Sr2Mg2ZnHg3Si4 in Cm (on the lattice of Sr2Mg2ZnCu3Si4) was studied in PET-OMat-S (machine-learned potential), where its shear modulus (Hill average) equals 37.46 GPa, its Young's modulus (Hill average) equals 100.5 GPa, its Poisson's ratio (Hill average) equals 0.341, its longitudinal speed of sound in a polycrystal equals 4.598 km/s, its transverse speed of sound in a polycrystal equals 2.257 km/s and its elastic Debye temperature equals 283.4 K.
Within r²SCAN+rVV10, Cs2HfSeS2 in Cmcm is found to have an electron mass (along c) of 0.28 m_e, an electron mass (along a) of 2.4 m_e and an electron mass (along b) of 10 m_e.
Within SevenNet-l3i5 (machine-learned potential), La2Mn3ZnGe4 in P-4m2 is found to have a shear modulus (Hill average) of 32.74 GPa, a Young's modulus (Hill average) of 85.02 GPa, an elastic constant C11 of 120.5 GPa, an elastic constant C12 of 46.06 GPa, an elastic constant C13 of 54.91 GPa and an elastic constant C33 of 85.92 GPa.
calcium ferrite-type CaAl2O4 in Pnma was studied in DFT-r2SCAN, where its elastic constant (C11) equals 369 GPa, its elastic constant (C12) equals 81.9 GPa, its elastic constant (C13) equals 127 GPa, its elastic constant (C22) equals 444 GPa, its elastic constant (C23) equals 117 GPa and its elastic constant (C33) equals 385 GPa.
The point defect Cl(Se) in La10Se19 in P42/n (Wyck. 2a, frac. coords. 0.25 0.25 0.25) was studied in DFT-HSE06, where its transition level above valence band (+1/0) equals 1.04 eV and its transition level below conduction band (+1/0) equals 0.01 eV.
Y5SiSe4 in I4/m was studied in DFT-HSE06, where its computed band gap equals 0.00 eV.
Within r²SCAN with HSE06 band edges, Nb3Ir/a-HfO2 (remark: a learned potential made the glass; doubtful) is found to have a hole barrier of 4.086 eV.
Within DFT-r2SCAN, Ba6Au5As in Immm is found to have a width of hyperbolic range of 0.00 eV and a mean interband ε2 from 800 to 2500 nm of 18.
Within PET-MAD-S 1.6 (machine-learned potential), Sc2In3Ga3N8 in P3m1 is found to have an elastic constant C44 of 55.48 GPa, a Poisson's ratio (Hill average) of 0.320, a longitudinal speed of sound in a polycrystal of 6.435 km/s, a transverse speed of sound in a polycrystal of 3.312 km/s and an elastic Debye temperature of 461.5 K.
YZrCu in P4/nmm was studied in DFT-HSE06, where its computed band gap equals 0.00 eV.
hcp Cd in P63/mmc (-2.25% uniaxial strain along [11-20], other dimensions held) was studied in DFT-r2SCAN, where its lowest optical phonon at the zone centre (negative if imaginary) equals 35.38 cm⁻¹, its electron-phonon coupling constant λ equals 0.682 and its electrons' mean free path at 300 K equals 11.51 nm. In experiments on unstrained Cd (P63/mmc), the electron–phonon coupling constant is 0.4 (empirical, from tunnelling, Tc and specific heat).
Within DFT-r2SCAN, SrPbHf2O6 in Imm2 is found to have a lowest optical phonon at the zone centre (negative if imaginary) of 37.33 cm⁻¹.
Within r²SCAN+rVV10, CrPS4 in P-1 is found to have an elastic constant (C11) of 133 GPa, an elastic constant (C12) of 8.6 GPa, an elastic constant (C13) of 6.6 GPa, an elastic constant (C22) of 26.1 GPa, an elastic constant (C23) of 8.0 GPa and an elastic constant (C33) of 26.7 GPa.
Within v2-sregTM, the point defect Cd(In) in LaIn2Sn in P4/mmm (1 of 16 replaced) is found to have a density of states within about 0.4 eV of the Fermi level of 0.508 states/eV per atom.
Within r²SCAN shifted to the HSE06 gap, Na2CaHfS4 in P2/m is found to have a computed onset above band gap of 0.28 eV, an onset of direct absorption at 10 per μm of 3.69 eV, a direct absorption at 589 nm of 0.00 per μm and an efficiency of an ideal solar cell 0.5 μm thick by direct absorption of 11.2 %.
YTa3O9 in P21/m was studied in r²SCAN shifted to the HSE06 gap, where its refractive index at 589 nm (at 23° from c) equals 2.13, its refractive index at 589 nm (at 26° from a) equals 2.19 and its refractive index at 589 nm (along b) equals 2.22.
Cs3CuF7 in P4/mbm was studied in DFT-r2SCAN, where its magnetisation equals 0.007 T and its spin polarisation at Fermi level equals -36 %.
Sr2Pt2Ag in Immm was studied in DFT-r2SCAN, where its unscreened plasma energy of free electrons equals 4.20 eV, its least unscreened plasma energy over polarisations equals 3.33 eV, its lowest plasmon equals 7.21 eV, its sunlight absorbed by an opaque piece equals 52 %, its daylight through a 10 nm film equals 36 % and its width of hyperbolic range equals 0.00 eV.
Within DFT-r2SCAN, MgHgSi2P4 in I-4 is found to have a nearest neighbours (Si–P) of 2.25 Å, a nearest neighbours (Mg–P) of 2.53 Å and a nearest neighbours (Hg–P) of 2.57 Å.
Within r²SCAN+rVV10, Fd-3m LuRh2(110) on Pnnm FeAs2(010) is found to have a shortest distance across of 2.36 Å and an interface dipole of -0.83 eV.
Within r²SCAN+rVV10, Rb2Cu2AuBr6 in C2/m is found to have an interband ε2 (3 eV) of 1.5 and an interband ε2 (5 eV) of 1.8.
The (110) surface of MoIr3Al2 in P4/mmm (4.1 Å film) was studied in r²SCAN+SOC, where its work function equals 4.90 eV.
C10H16N6O4S in P-1 was studied in DFT-r2SCAN, where its r2SCAN gap without the coupling equals 4.20 eV.
Within DFT (LDA), Hf2VS5Te in P3m1 (in the Hf2TaS5Te lattice) is found to have a magnetic moment of 0.12 μB/atom.
Within DFT-r2SCAN, NaLa(SeO3)2 in P21/c is found to have a shear modulus of 28.9 GPa, a Young's modulus of 73.7 GPa, a Poisson ratio of 0.28, a density of 4.69 g/cm³, a hydrostatic bulk modulus of 54.2 GPa and a universal anisotropy index of 0.30.
Ba2HfF8 in Cm was studied in DFT-r2SCAN, where its r2SCAN gap without the coupling equals 7.22 eV.
Within DFT-r2SCAN, LaMnOSe2 in C2/m is found to have a quadrupole coupling size (O) of 2.56 MHz and a highest NQR line (O) of 0.765 MHz.
Within DFT-PBEsol, the point defect v(Mg)⁰ (site 5 of 5) in Mg15Mn in P-6m2 (48-atom supercell) (remark: doubtful) is found to have a net spin moment of the cell of 11.45 μB.
Within DFT-r2SCAN, Sc4PdAu3 in Pmmm is found to have a bulk modulus of 118 GPa.
Within r²SCAN+rVV10, the Ti3Te5 (310) surface in P-1 (outermost layer Ti3Te5, subsurface Ti3Te5) is found to have a moment within spheres of topmost atoms (Ti) of 0.37 μB.
Within r²SCAN+rVV10, Ba2CdPuS5 in Cmc21 is found to have a hole mass (along b) of 1.9 m_e, a hole mass (along a) of 4.9 m_e and a hole mass (along c) of 7.9 m_e.
Within DFT-r2SCAN, Sc2Zn15Ga2 in R-3m is found to have a computed band gap of 0.00 eV.